Computed values

| Crystal | Space group | Case | Functional | Remark | Result |
|---|---|---|---|---|---|
| Hf<sub>2</sub>Fe<sub>2</sub>Ir<sub>2</sub>TlGa | P-4m2, No. 115 | - | PET-OMat-S (machine-learned potential) | without LO-TO splitting | highest phonon wavenumber at q = 0 (without LO–TO splitting) 223 cm^-1 |
| Y4MnS7 | Cm | - | DFT (r2SCAN) | - | maximum local spin magnetic moment μ<sub>spin</sub> within a sphere 4.35 Bohr magnetons |
| Sc8Ge3SbTe4 | R-3m | - | DFT (r2SCAN) | - | CIE L* 70; CIELAB a* 5; b* (CIELAB color) 2; chroma in the CIE L*a*b* colour space 6 |
| R-Nb2O5 | C2/m | F on O's site, site 4i at 0.15 0 0.51 | DD-RSH-CAM | further charges may be stable | ZPL for capture of a valence-band hole (initial charge state 0) 4.34 eV; E<sub>rel</sub> (h⁺ capture at q = 0) 0.89 eV; mean phonon energy E<sub>ph</sub> for capture of a hole by the 0 charge state 101 meV; lower bound on the electron–phonon coupling strength (Huang–Rhys S) for hole capture at defect charge 0 8.8; classical energy barrier for hole capture by multiphonon emission at charge 0 3.34 eV; E<sub>em</sub> (radiative h⁺ capture, initial charge 0) 3.45 eV |
| Ca<sub>2</sub>GeS<sub>3</sub> | Immm, No. 71 | - | DFT (r2SCAN) | - | compression modulus 63 GPa |
| Ca<sub>2</sub>CrO<sub>4</sub> (calcium chromium oxide) | Pna2<sub>1</sub>, No. 33 | - | r2SCAN+U | - | theoretical smallest direct gap 1.97 eV |
| Rb2AgAuH6 | I4/mmm | - | WC | - | direction-averaged hole mass m<sub>h</sub> (harmonic mean) 0.428 m_0 |
| PuOSe | P4/nmm, No. 129 | - | DFT (r2SCAN) | - | 6d orbital population per Pu atom (occupied states) 1.5; mean energy of the filled plutonium 6d states measured from the valence band edge -3.93 eV; 5f orbital population per Pu atom (occupied states) 5.0; mean energy of the filled plutonium 5f states measured from the valence band edge -1.87 eV; 2p orbital population per O atom (occupied states) 4.7; mean energy of the filled oxygen 2p states measured from the valence band edge -4.59 eV |